Computed values

formula  space group  theory  plasma frequency [eV]  rms Fermi velocity [×10⁵ m/s]  resistivity times mean free path [×10⁻¹⁶ Ω m²]  lowest plasma frequency [eV]  highest plasma frequency [eV]  resistivity times mean free path along best axis [×10⁻¹⁶ Ω m²]
MgMn6P4  #187  DFT-r2SCAN  1.81  1.92  31.9  1.68  2.04  26.4
Lu4Zn5Ge6  #36  DFT-r2SCAN  1.33  4.21  126  1.00  1.50  102
La2Cu2Sn3  #63  DFT-r2SCAN  2.33  4.52  44.2  1.51  2.69  34.1
LaCuSi  #71  DFT-r2SCAN  2.09  3.30  43.2  1.75  2.31  40.8